{"formula": "Ga(010)/BaO-terminated BaTiO3(001) interface", "xc": "r²SCAN+rVV10 with HSE06 band edges", "Schottky barrier to the conduction band [eV]": 1.41}
{"formula": "P63/mmc Cr2AlC(0001) on R-3m KNdTe2(10-14)", "xc": "r²SCAN+rVV10 with HSE06 band edges", "remark": "this method failed a lab check: a barrier's change between two metals on one substrate; 4f levels left out", "Schottky barrier to the conduction band [eV]": 0.09, "Schottky barrier to the valence band [eV]": 1.50}
{"formula": "Pmc2_1 AlGaN2(100) [wurtzite (11-20)] with a P6_3/mmc AuSn(0001) overlayer", "xc": "r²SCAN+rVV10 with HSE06 band edges", "remark": "this method failed a lab check: a barrier's change between two metals on one substrate", "Schottky barrier to the conduction band [eV]": 1.79, "Schottky barrier to the valence band [eV]": 2.60}
{"formula": "Ca2In on InP(001)", "xc": "r²SCAN with HSE06 band edges", "remark": "this method failed its lab check", "Schottky barrier to the conduction band [eV]": -0.03, "Schottky barrier to the valence band [eV]": 1.37}
{"formula": "F-43m ZnS(110) with a P-3m1 HfTe2(0001) overlayer", "xc": "r²SCAN+rVV10 with HSE06 band edges", "remark": "this method failed a lab check: a barrier's change between two metals on one substrate", "Schottky barrier to the conduction band [eV]": 1.53, "Schottky barrier to the valence band [eV]": 1.87}
{"formula": "P63/mmc Zr2InN(0001) on I4/mmm Ba2PbO4(001)", "xc": "r²SCAN+rVV10 with HSE06 band edges", "remark": "this method failed a lab check: a barrier's change between two metals on one substrate", "Schottky barrier to the conduction band [eV]": -0.162, "Schottky barrier to the valence band [eV]": 2.57}
{"formula": "I-42m Zr3GeO8(001) with a R-3m SrSn2As2(0001) overlayer", "xc": "r²SCAN+rVV10 with HSE06 band edges", "remark": "this method failed a lab check: a barrier's change between two metals on one substrate", "Schottky barrier to the conduction band [eV]": 1.22, "Schottky barrier to the valence band [eV]": 4.50}
{"formula": "Pd(111) on MgF2(110) (rutile structure)", "xc": "r²SCAN+rVV10 with HSE06 band edges", "Schottky barrier to the conduction band [eV]": 3.56}